We ran r2SCAN meta-GGA on TiRa4O6 [#139] and found that its cell volume (22 atoms) is 416.9 Å³ and its volume per atom is 18.95 Å³. We ran r2SCAN meta-GGA on AlMg2CuSe4 [#121] and found that its unit cell volume (Z = 2) is 382.2 Å³ and its volume per atom is 23.89 Å³. We ran GGA-PBE on AlCuCo [#156] and found that its unit cell volume is 37.44 Å³ and its number of formula units Z is 1. When Sn4Se3S [#13] is calculated with r2SCAN+rVV10, the conventional cell volume is 420.3 Å³, the number of formula units Z is 2 and the volume per atom is 26.27 Å³.